Sr2Cu2ZnO2S2 (I4/mmm, #139), point defect V_O^{0}, O-rich growth conditions by r²SCAN -> unrelaxed formation energy 5.24 eV, change of net moment 0.0 μB
Nb2O2(Se2O5)(SeO3)2 (Pc, #7), point defect V_Se^{0}, Wyckoff position 2a at (0.67, 0.07, 0.78), Se-rich limit by r²SCAN -> unrelaxed formation energy 8.08 eV, change of net moment 2 μB
LiCaP3O9 (P-1, #2), point defect V_P^{0}, Wyckoff position 2i (0.28, 0.84, 0.45), P-rich limit by r²SCAN -> unrelaxed formation energy 15.86 eV, change of net moment 3 μB
Y4Al2O9 (P21/c, #14), point defect V_Al^{0}, 4e (0.22, 0.18, 0.63), Al-rich environment by r²SCAN -> unrelaxed formation energy 13.12 eV, change of net moment 1 μB